Calculated properties

LDA run on NbN (Fm-3m) finished: volume of the conventional unit cell (Z = 4) = 82.64 Å³
GGA-PBEsol run on AuSbAsCl (R3m) finished: cell volume (hexagonal axes) = 283.0 Å³, number of formula units Z = 3
r²SCAN run on BiGaPt2Hf2 (Cm) finished: volume of the conventional unit cell = 251.8 Å³, number of formula units Z = 2
r²SCAN run on CdZnHfMg (Pmmm) finished: unit cell volume (4 atoms) = 76.04 Å³
PET-OMat-S (machine-learned potential) run on Cu2In (C2/c) finished: unit cell volume (Z = 4) = 182.8 Å³, volume per atom = 15.23 Å³
r²SCAN+U run on UPaBaO6 (P4/nmm) finished: cell volume = 322.2 Å³, number of atoms in the cell = 18, volume per atom = 17.90 Å³
r²SCAN run on Ti2Be3Si (P63/mmc) finished: conventional cell volume (12 atoms) = 138.1 Å³, volume per atom = 11.51 Å³
r²SCAN+SOC run on WHfSi2 (P21/m) finished: cell volume V = 123.8 Å³, number of atoms in the cell = 8
r²SCANh run on CuGaSeS (I212121) finished: unit-cell volume = 321.6 Å³, number of formula units Z = 4
PET-OMat-S+D3(BJ) (machine-learned potential) run on C6H10O3 (P32) finished: unit-cell volume (Z = 3) = 480.2 Å³
r²SCAN run on MgSb2O4 (P42/mbc) finished: volume of the unit cell (28 atoms) = 430.9 Å³
GGA-PBE run on Nb2Ti (P4/nmm) finished: conventional cell volume = 106.9 Å³, number of atoms in the cell = 6
GGA-PBEsol run on Tl2SbBi (P-4m2) finished: unit cell volume (Z = 1) = 154.0 Å³
r²SCAN run on AlGa2CdBa (I-4m2) finished: unit cell volume (10 atoms) = 236.7 Å³
PET-OMAD-S (machine-learned potential) run on Hg4Te3Se (P-43m) finished: volume of the unit cell = 265.4 Å³, number of formula units Z = 1
LDA run on ZnAg2Cl4 (I-4) finished: cell volume V (Z = 2) = 316.5 Å³